Crystal & Space group & Functional & μ_0M (r2SCAN) [T] \\
\hline
MnCo2Al4 & R-3m, no. 166 & DFT (r2SCAN) & 0.00 \\